## cubic Ge6 Hf4 Ir7 (Im-3m)
DFT-r2SCAN results
interband ε2 (0.5 eV): 0.11
interband ε2 (0.75 eV): 1.4
interband ε2 (1 eV): 3.8
interband ε2 (1.25 eV): 14
interband ε2 (1.5 eV): 19
interband ε2 (2 eV): 16

## monoclinic S6 Sc5 (C2/m)
DFT-r2SCAN results
interband ε2 (3 eV): 2.0
interband ε2 (5 eV): 7.4

## tetragonal Ga2 Mg1 Mn1 (P4/mmm)
DFT-r2SCAN results
interband ε2 (3 eV): 14
interband ε2 (5 eV): 6.0

## In3SnO6 (R-3)
DFT-r2SCAN results
interband ε2 (3 eV): 0.09
interband ε2 (5 eV): 1.2

## monoclinic Ca2 Pd1 Sn3 (Cm)
DFT-r2SCAN results
interband ε2 (0.5 eV): 38
interband ε2 (0.75 eV): 40
interband ε2 (1 eV): 33
interband ε2 (1.25 eV): 27
interband ε2 (1.5 eV): 22
interband ε2 (2 eV): 23

## tetragonal Cr2 Ga1 O6 (P42/mnm)
r²SCAN+U results
interband ε2 (3 eV): 1.5
interband ε2 (5 eV): 5.8

## cubic B1 Fe6 Zn2 (Fm-3m)
DFT-r2SCAN results
interband ε2 (3 eV): 15
interband ε2 (5 eV): 5.5

## La3Zn2Al7 (R-3m)
DFT-r2SCAN results
interband ε2 (0.5 eV): 86
interband ε2 (0.75 eV): 60
interband ε2 (1 eV): 54
interband ε2 (1.25 eV): 49
interband ε2 (1.5 eV): 41
interband ε2 (2 eV): 33

## rhombohedral Ga3 Ni4 (R-3)
DFT-r2SCAN results
interband ε2 (0.5 eV): 70
interband ε2 (0.75 eV): 28
interband ε2 (1 eV): 19
interband ε2 (1.25 eV): 15
interband ε2 (1.5 eV): 12
interband ε2 (2 eV): 10

## ThCr2Si2-type SmIr2Si2
DFT-r2SCAN results
interband ε2 (3 eV): 10
interband ε2 (5 eV): 9.4

## monoclinic Ca1 Ni2 Si3 (C2/m)
DFT-r2SCAN results
interband ε2 (0.5 eV): 62
interband ε2 (0.75 eV): 48
interband ε2 (1 eV): 36
interband ε2 (1.25 eV): 23
interband ε2 (1.5 eV): 18
interband ε2 (2 eV): 17

## tetragonal As4 Pd3 Rh1 Sr2 (P-4m2)
DFT-r2SCAN results
interband ε2 (3 eV): 5.7
interband ε2 (5 eV): 6.8

## tetragonal Cu2 Ga1 Y3 (P4/mmm)
DFT-r2SCAN results
interband ε2 (3 eV): 12
interband ε2 (5 eV): 7.5

## monoclinic Ir2 La5 Ru1 (Cm)
DFT-r2SCAN results
interband ε2 (3 eV): 15
interband ε2 (5 eV): 6.9

## CeRu3Si2 (P6/mmm)
DFT-r2SCAN results
interband ε2 (0.5 eV): 69
interband ε2 (0.75 eV): 53
interband ε2 (1 eV): 36
interband ε2 (1.25 eV): 26
interband ε2 (1.5 eV): 26
interband ε2 (2 eV): 18

## YV2Co2 (I4/mmm)
DFT-r2SCAN results
interband ε2 (0.5 eV): 24
interband ε2 (0.75 eV): 33
interband ε2 (1 eV): 28
interband ε2 (1.25 eV): 22
interband ε2 (1.5 eV): 25
interband ε2 (2 eV): 22

## Na3Hg2 (P42/mnm)
DFT-r2SCAN results
interband ε2 (3 eV): 2.2
interband ε2 (5 eV): 2.2

## Cr6AlGe (Pm-3)
DFT-r2SCAN results
interband ε2 (3 eV): 23
interband ε2 (5 eV): 10

## Y2MnFeCl2 (P3m1)
r²SCAN+rVV10 results
interband ε2 (0.5 eV): 6.2
interband ε2 (0.75 eV): 7.5
interband ε2 (1 eV): 13
interband ε2 (1.25 eV): 7.2
interband ε2 (1.5 eV): 8.0
interband ε2 (2 eV): 8.2

## rhombohedral Ag1 Al2 Zn2 (R-3m)
DFT-r2SCAN results
interband ε2 (0.5 eV): 78
interband ε2 (0.75 eV): 129
interband ε2 (1 eV): 111
interband ε2 (1.25 eV): 90
interband ε2 (1.5 eV): 54
interband ε2 (2 eV): 24

## orthorhombic Ga3 Mg3 Sn1 (Cmmm)
DFT-r2SCAN results
interband ε2 (0.5 eV): 172
interband ε2 (0.75 eV): 143
interband ε2 (1 eV): 85
interband ε2 (1.25 eV): 52
interband ε2 (1.5 eV): 34
interband ε2 (2 eV): 16

## hexagonal Co5 Zn1 (P-62m)
DFT-r2SCAN results
interband ε2 (0.5 eV): 69
interband ε2 (0.75 eV): 63
interband ε2 (1 eV): 37
interband ε2 (1.25 eV): 30
interband ε2 (1.5 eV): 30
interband ε2 (2 eV): 25

## rhombohedral Ag1 Ga1 Sc4 Zn2 (R-3m)
DFT-r2SCAN results
interband ε2 (3 eV): 13
interband ε2 (5 eV): 7.4

## AgAu3Zn2 (Cmmm)
DFT-r2SCAN results
interband ε2 (3 eV): 6.9
interband ε2 (5 eV): 4.0